Computed values

orthorhombic Fe3Ir2PdNi6 (#25), under biaxial strain of -1.2% in the (001) plane by PBEsol → longest center-to-vertex distance in the Ni coordination polyhedron 2.631 Å, strain along the (001) plane normal 1.347 %